Computed values

formula & symmetry & system & method & mass per unit volume [g/cm³] & atomization energy per atom [eV/atom] \\
\hline
SnZrHfO6 & P21/c & spin polarisation off & r2SCAN+rVV10 & 7.65 & 6.87 \\